DFT results

- Mn2Hf3Ta2O13 (#12): PBE volume of the unit cell (Z = 2) 554.0 Å³, volume per atom 13.85 Å³
- Ir2Ag (#139): r2SCAN+SOC conventional cell volume (Z = 2) 91.96 Å³
- RbK2NaCl4 (P2/m): r²SCAN volume of the conventional unit cell 242.8 Å³, number of atoms in the cell 8
- NbSiC2 (#160): PET-OMAD-S (machine-learned potential) volume of the unit cell (hexagonal axes, 12 atoms) 146.2 Å³
- NaGeCl3 (#161): PBEsol unit cell volume (hexagonal axes) 814.7 Å³, number of atoms in the cell 30, volume per atom 27.16 Å³
- Ba2TiNbO6 (#123): PBE cell volume (10 atoms) 135.9 Å³, volume per atom 13.59 Å³
- AlAsS2Se2 (P-4): PBE+D3(BJ) unit cell volume (Z = 2) 312.0 Å³
- YPt4Ag (#216): PBEsol unit-cell volume (Z = 4) 417.2 Å³
- Ag2HgGeSeS3 (#8): HSEsol unit-cell volume (Z = 2) 370.1 Å³
- ScTi4In5 (P4/mmm): PBEsol cell volume (10 atoms) 189.7 Å³, volume per atom 18.97 Å³
- LaGa3O6 (C2/c): r²SCAN cell volume 492.0 Å³, number of formula units Z 4
- Li7AlGe2P6 (#1): r2SCANh volume of the unit cell (16 atoms) 280.5 Å³, volume per atom 17.53 Å³